r²SCAN with HSE06 band edges run on MoN deposited on SiGe(110) (remark: this method failed a lab check: a barrier's change between two nitrides or other such compounds on Si or Ge) finished: electron barrier = 0.779 eV, hole barrier = 0.255 eV
r²SCAN+rVV10 with HSE06 band edges run on cubic CoGa(110) on half-Heusler NbFeSb(110), coincidence cell 2 (remark: this method failed a lab check: a barrier's change between two metals on one substrate) finished: electron barrier = 0.457 eV, hole barrier = 0.799 eV
r²SCAN with HSE06 band edges run on Pd deposited on InAlAs2(001) (remark: this method failed a lab check: a barrier's change between two contacts on one III–V crystal; this method failed a lab check: a barrier's change between two nitrides or other such compounds on Si or Ge) finished: electron barrier = 0.598 eV, hole barrier = 0.762 eV
r²SCAN+rVV10 with HSE06 band edges run on orthorhombic TiSi(210) on tetragonal Ba2HfS4(001) (remark: this method failed a lab check: a barrier's change between two metals on one substrate) finished: electron barrier = -0.147 eV, hole barrier = 1.77 eV